First-principles data

AlAuTa in P63/mmc
functional: LDA
cell volume V: 95.94 Å³
number of formula units Z: 2

ordered Sn1.5GeSi0.5N4 in R3m
functional: SevenNet-0 (machine-learned potential)
cell volume V (hexagonal axes): 488.4 Å³
number of atoms in the cell: 42
volume per atom: 11.63 Å³

MgAu5Ag2 in I4/mmm
functional: PET-OMAD-S (machine-learned potential)
cell volume V (16 atoms): 268.7 Å³

Y6Ca2SbSe7 in Fm-3m
functional: PBEsol
cell volume V (64 atoms): 1546 Å³

protoenstatite (MgSiO3)
functional: LDA
cell volume V (40 atoms): 419.2 Å³

PbRuTeO6 in P312
functional: LAK
cell volume V: 130.5 Å³
number of formula units Z: 1
volume per atom: 14.50 Å³

In3Au3S3Te2Se in Cm
functional: r2SCAN
remark: doubtful: this method may have relaxed the cell to another structure than the given one
cell volume V: 694.4 Å³
number of formula units Z: 2

NiRuTi2As2 in I-42d
functional: HSE06
cell volume V: 373.7 Å³
number of atoms in the cell: 24

K4BeAs2 in R-3m
functional: PET-MAD-S 1.6+D3(BJ) (machine-learned potential)
cell volume V (hexagonal axes, 21 atoms): 692.9 Å³
volume per atom: 33.00 Å³

CdZnS2 in R3m
functional: MACE-MPA-0 (machine-learned potential)
cell volume V (hexagonal axes): 277.6 Å³
number of formula units Z: 3

CaVF5 in Immm
functional: PBEsol
remark: not the ground state; doubtful: it relaxed to a cell whose proportions differ from the given one's by over 8%
cell volume V (Z = 2): 205.5 Å³
volume per atom: 14.68 Å³

InAg2ZnLa4 in R-3m
functional: PBEsol
cell volume V (hexagonal axes): 646.0 Å³
number of atoms in the cell: 24

In2AlAsSb2 in P1
functional: PET-OMAD-S (machine-learned potential)
cell volume V: 182.4 Å³
number of formula units Z: 1

HgBa2Se2F2 in P-4m2
functional: SevenNet-0+D3(BJ) (machine-learned potential)
cell volume V (7 atoms): 174.6 Å³

AlAuS2 in P2/c
functional: PET-OMat-S+D3(BJ) (machine-learned potential)
cell volume V (8 atoms): 147.4 Å³
volume per atom: 18.42 Å³

CrW2N3 in P-6m2
functional: SevenNet-l3i5 (machine-learned potential)
remark: not the ground state
cell volume V (6 atoms): 58.67 Å³

Ga2SbN2As in P3m1
functional: SOGGA
cell volume V (Z = 1): 101.3 Å³
volume per atom: 16.88 Å³

Rh7W in Fm-3m
functional: BLYP
cell volume V: 480.3 Å³
number of formula units Z: 4
volume per atom: 15.01 Å³

Hg13Mn2Li2O3 in Cm
functional: r2SCAN
cell volume V (Z = 4): 1614 Å³

KN3 in R-3m
functional: r2SCAN
cell volume V (hexagonal axes): 199.8 Å³
number of atoms in the cell: 12
volume per atom: 16.65 Å³

Sr2KSbO in P4/mmm
functional: HSE06
cell volume V (5 atoms): 135.4 Å³

NiRbCl3 in Pm-3m
functional: r2SCAN+U+rVV10
cell volume V (Z = 1): 113.1 Å³

ordered In0.75Ga0.25S in I422
functional: PBEsol
cell volume V (16 atoms): 368.7 Å³

BiBa2K2Sb in P-4m2
functional: HSE06
cell volume V (Z = 2): 573.2 Å³
volume per atom: 47.76 Å³